Calculated properties

At the r²SCAN+rVV10 level, Mg2SiO4(101) [Pnma] deposited on ZnSe(100) [F-43m] shows a W_sep of 1.28 J m⁻², a minimum interfacial distance of 1.88 angstrom and an interfacial dipole of -1.43 eV.
At the DFT (LDA) level, AlMo2 (P-3m1) shows a density of electronic states g(E) within roughly 0.2 eV on either side of the Fermi level of 0.497 states/eV per atom, an average v_F of 5.912 10⁵ m/s, a direction-averaged Drude plasma frequency of 5.815 eV, an ab-plane unscreened plasma frequency of 6.129 eV, a Drude plasma energy ħω_p along the c axis of 5.131 eV and an orientationally averaged ρλ figure of merit of 9.698 10⁻¹⁶ Ω m².
At the DFT-r2SCAN level, Hf5Ru4Al (P4/mmm) shows a main component V_zz of the EFG tensor at Al of -0.14 ×10²¹ V/m², a quadrupole asymmetry parameter for aluminum of 0.00, an absolute value of the nuclear quadrupole coupling constant of aluminum of 0.501 MHz and a frequency of the uppermost Al NQR line of 0.150 MHz.
According to r²SCAN + SOC, electrons in Zn2TeSe (P-4m2) has a Seebeck coefficient S at T = 900 K and doping concentration 1e+18 cm⁻³ of -388 μV K⁻¹, a Seebeck coefficient S at T = 900 K and doping concentration 1e+19 cm⁻³ of -203 μV K⁻¹ and a Seebeck coefficient S at T = 900 K and doping concentration 1e+20 cm⁻³ of -94 μV K⁻¹.
At the r²SCAN+U level, MnO8P2Ti (P21/m) shows a n(Mn 3d) per atom summed over filled states of 5.1, a centroid of the occupied Mn 3d PDOS (E_VBM = 0) of -2.19 eV, a n(Ti 3d) per atom summed over filled states of 1.9, a centroid of the occupied Ti 3d PDOS (E_VBM = 0) of -5.01 eV, a n(P 3p) per atom summed over filled states of 1.0 and a centroid of the occupied P 3p PDOS (E_VBM = 0) of -6.54 eV.
According to r²SCAN+rVV10, C2H8AuClN4S2 (C2/c) has a main component V_zz of the EFG tensor at Cl of -1.27 ×10²¹ V/m², a quadrupole asymmetry parameter for chlorine of 0.79, an absolute value of the nuclear quadrupole coupling constant of chlorine of 2.51 MHz and a frequency of the uppermost Cl NQR line of 1.38 MHz.
According to DFT-r2SCAN, AgLi5 (C2/m) has a D_calc of 2.22 g/cm^3, a signed distance to the hull of all other phases (positive above) of 4 meV per atom, an E_coh of 1.87 eV per atom and an electronic density of states at the Fermi level N(E_F) of 0.40 per eV per atom.
According to DFT-r2SCAN, Ag2Ba4Pd (C2/m) has a main component V_zz of the EFG tensor at Pd of -2.47 ×10²¹ V/m², a quadrupole asymmetry parameter for palladium of 0.33, an absolute value of the nuclear quadrupole coupling constant of palladium of 39.4 MHz, a frequency of the uppermost Pd NQR line of 11.6 MHz, a main component V_zz of the EFG tensor at Ag of 6.73 ×10²¹ V/m² and a quadrupole asymmetry parameter for silver of 0.35.
According to DFT-r2SCAN, CaPd4Si12 (Im-3) has an imaginary dielectric function ε_2 (interband only) at 3 eV of 19 and an imaginary dielectric function ε_2 (interband only) at 5 eV of 7.0.
According to DFT-r2SCAN, CuGa4Rh3Sr2 (P-4m2) has an imaginary dielectric function ε_2 (interband only) at 0.5 eV of 82, an imaginary dielectric function ε_2 (interband only) at 0.75 eV of 60, an imaginary dielectric function ε_2 (interband only) at 1 eV of 40, an imaginary dielectric function ε_2 (interband only) at 1.25 eV of 27, an imaginary dielectric function ε_2 (interband only) at 1.5 eV of 20 and an imaginary dielectric function ε_2 (interband only) at 2 eV of 13.
At the DFT-PBEsol level, Mg2PbTe4Zn (Cm) shows a formation energy from the elements of -0.51 eV per atom.
At the DFT-r2SCAN level, Nd3AlC (Pm-3m) shows an elastic stiffness constant C11 of 135 GPa, an elastic stiffness constant C12 of 33.6 GPa and an elastic stiffness constant C44 of 46.8 GPa.
At the r²SCAN+rVV10 level, F5H8N2NbO (C2/c) shows a hull distance of 0.0 meV per atom, an E_coh of 4.18 eV per atom and a D_calc of 2.68 g/cm^3.
According to r²SCAN+rVV10, Ag2Br7Cs3 (I4/mmm) has a λ at the reflectance dip of 500 nm and a R at the reflectance dip of 1 %.
According to DFT-r2SCAN, Ga5V6 (P63/mmc) has a cell volume per atom of 14.3 Å^3/atom.
According to r²SCAN+rVV10, As5GeLa6 (C2/m) has an elastic stiffness constant C11 of 113 GPa, an elastic stiffness constant C12 of 41.1 GPa, an elastic stiffness constant C13 of 53.1 GPa, an elastic stiffness constant C22 of 113 GPa, an elastic stiffness constant C23 of 53.0 GPa and an elastic stiffness constant C33 of 100 GPa.